Calculated properties

Cu2HfAs2 in P-3m1 / r²SCAN-L / unit-cell volume (Z = 1): 85.51 Å³
YNiHfN3 in Pnma / r2SCAN / unit-cell volume: 275.8 Å³ / number of atoms in the cell: 24
monoclinic indium orthotantalate / r²SCAN+D3(BJ)-ATM / unit-cell volume: 144.3 Å³ / number of formula units Z: 2
Ti5TaNb6 in Cmmm / r2SCAN / unit-cell volume (Z = 2): 427.0 Å³ / volume per atom: 17.79 Å³
La3Rh2Ge3 in Cmcm / r2SCAN / unit-cell volume: 736.0 Å³ / number of formula units Z: 4
Ti2Bi in I4/mmm / r2SCAN / unit-cell volume (12 atoms): 245.4 Å³
magnesium ferrite (MgFe2O4) in P21/c / r²SCAN+U / unit-cell volume (14 atoms): 138.2 Å³
Cd3S2Se in R3m / LDA / unit-cell volume (hexagonal axes): 452.8 Å³ / number of atoms in the cell: 18
SrZnAsF in P4/nmm / r²SCAN+rVV10 / unit-cell volume: 150.6 Å³ / number of formula units Z: 2
AlCO4 in P-1 / r²SCAN+rVV10 / unit-cell volume (72 atoms): 920.9 Å³
Ba2MgB6O12 in R-3 / r2SCAN / unit-cell volume (hexagonal axes, Z = 3): 720.7 Å³
cupric selenide (CuSe) in Fm-3m / vdW-DF-cx / unit-cell volume: 136.5 Å³ / number of formula units Z: 4
CoCu in Pmm2 / PET-OMat-S (machine-learned potential) / unit-cell volume: 68.02 Å³ / number of formula units Z: 3 / volume per atom: 11.34 Å³
Y3Ge2 in P4/mbm / optB86b-vdW / unit-cell volume: 240.1 Å³ / number of formula units Z: 2
Zn4SSe2Te in P3m1 / Stillinger-Weber (force field) / unit-cell volume: 189.2 Å³ / number of atoms in the cell: 8 / volume per atom: 23.66 Å³
Pd5Ag3 in Cmmm / EAM (force field) / unit-cell volume: 246.9 Å³ / number of formula units Z: 2